Calculated properties

r2SCAN+rVV10 predicts that C46H26Cl6 (space group P-1) has a mean Bader basin volume (C) of 10.3 Å³, a mean Bader basin volume (H) of 6.8 Å³ and a mean Bader basin volume (Cl) of 30.3 Å³. r²SCAN predicts that Ca2HoTaO6 (space group P21/c) has a mean Bader basin volume (Ca) of 11.8 Å³, a mean Bader basin volume (Ho) of 12.7 Å³, a mean Bader basin volume (Ta) of 8.9 Å³ and a mean Bader basin volume (O) of 14.1 Å³. r2SCAN+rVV10 predicts that NaCmCl4 (space group P-1) has a mean Bader basin volume (Na) of 9.5 Å³, a mean Bader basin volume (Cm) of 18.9 Å³ and a mean Bader basin volume (Cl) of 30.9 Å³. r²SCAN predicts that RhCu14Zn (space group #38) has a mean Bader basin volume (Rh) of 15.6 Å³, a mean Bader basin volume (Cu) of 11.5 Å³ and a mean Bader basin volume (Zn) of 11.1 Å³. r2SCAN+rVV10 gives CsRuSe2 (space group #15) a mean Bader basin volume (Cs) of 37.0 Å³, a mean Bader basin volume (Ru) of 19.0 Å³ and a mean Bader basin volume (Se) of 34.0 Å³. r²SCAN predicts that UAs (space group R-3m) has a mean Bader basin volume (U) of 22.6 Å³ and a mean Bader basin volume (As) of 28.8 Å³. r2SCAN+rVV10 predicts that C26H31NO4 (space group #1) has a mean Bader basin volume (C) of 9.0 Å³, a mean Bader basin volume (H) of 6.4 Å³, a mean Bader basin volume (O) of 14.6 Å³ and a mean Bader basin volume (N) of 10.4 Å³. r²SCAN predicts that BaAuSi (space group #198) has a mean Bader basin volume (Ba) of 27.7 Å³, a mean Bader basin volume (Au) of 30.6 Å³ and a mean Bader basin volume (Si) of 21.1 Å³. r²SCAN gives Sr2AgZn4Sn3 (space group #115) a mean Bader basin volume (Sr) of 20.2 Å³, a mean Bader basin volume (Ag) of 24.4 Å³, a mean Bader basin volume (Zn) of 19.2 Å³ and a mean Bader basin volume (Sn) of 30.3 Å³. r²SCAN gives Ca2Ir2InSn3 (space group Cm) a mean Bader basin volume (Ca) of 13.9 Å³, a mean Bader basin volume (Ir) of 26.8 Å³, a mean Bader basin volume (In) of 23.2 Å³ and a mean Bader basin volume (Sn) of 24.5 Å³. r2SCAN+rVV10 predicts that C6H6NBr (space group #11) has a mean Bader basin volume (C) of 10.0 Å³, a mean Bader basin volume (H) of 6.7 Å³, a mean Bader basin volume (N) of 14.6 Å³ and a mean Bader basin volume (Br) of 37.1 Å³. r²SCAN predicts that Ca4NiGa3 (space group #25) has a mean Bader basin volume (Ca) of 16.2 Å³, a mean Bader basin volume (Ni) of 31.2 Å³ and a mean Bader basin volume (Ga) of 35.0 Å³. r²SCAN predicts that LaNi2 (space group #141) has a mean Bader basin volume (La) of 21.6 Å³ and a mean Bader basin volume (Ni) of 17.7 Å³. r²SCAN predicts that Y6Sc2Mg (space group #136) has a mean Bader basin volume (Y) of 27.6 Å³, a mean Bader basin volume (Sc) of 37.4 Å³ and a mean Bader basin volume (Mg) of 33.2 Å³. r2SCAN+rVV10 gives C16H17ClN2O4 (space group #2) a mean Bader basin volume (C) of 9.0 Å³, a mean Bader basin volume (H) of 6.4 Å³, a mean Bader basin volume (O) of 15.9 Å³, a mean Bader basin volume (N) of 11.9 Å³ and a mean Bader basin volume (Cl) of 29.1 Å³. r²SCAN predicts that Pt3Au (space group R-3m) has a mean Bader basin volume (Pt) of 15.7 Å³ and a mean Bader basin volume (Au) of 15.9 Å³. r2SCAN+rVV10 predicts that Cs2HfCl4F2 (space group #12) has a mean Bader basin volume (Cs) of 36.7 Å³, a mean Bader basin volume (Hf) of 10.8 Å³, a mean Bader basin volume (Cl) of 32.9 Å³ and a mean Bader basin volume (F) of 18.2 Å³. r2SCAN+U predicts that NaVF4 (space group #14) has a mean Bader basin volume (Na) of 8.4 Å³, a mean Bader basin volume (V) of 7.8 Å³ and a mean Bader basin volume (F) of 15.1 Å³. r2SCAN+U gives Fr2NpI6 (space group #225) a mean Bader basin volume (Fr) of 48.1 Å³, a mean Bader basin volume (Np) of 21.1 Å³ and a mean Bader basin volume (I) of 53.8 Å³. r²SCAN gives La4Zn3Al (space group #166) a mean Bader basin volume (La) of 25.8 Å³, a mean Bader basin volume (Zn) of 26.8 Å³ and a mean Bader basin volume (Al) of 30.8 Å³. r2SCAN+rVV10 gives CsHI6 (space group #2) a mean Bader basin volume (Cs) of 39.8 Å³, a mean Bader basin volume (H) of 5.3 Å³ and a mean Bader basin volume (I) of 48.3 Å³. r²SCAN gives La2FeCo3 (space group #63) a mean Bader basin volume (La) of 20.6 Å³, a mean Bader basin volume (Co) of 16.3 Å³ and a mean Bader basin volume (Fe) of 14.8 Å³. r²SCAN predicts that LaPdZn4 (space group #51) has a mean Bader basin volume (La) of 23.5 Å³, a mean Bader basin volume (Pd) of 20.1 Å³ and a mean Bader basin volume (Zn) of 17.2 Å³. r²SCAN predicts that Mg4Rh2PdAg (space group #166) has a mean Bader basin volume (Mg) of 5.4 Å³, a mean Bader basin volume (Rh) of 26.7 Å³, a mean Bader basin volume (Pd) of 25.1 Å³ and a mean Bader basin volume (Ag) of 24.0 Å³.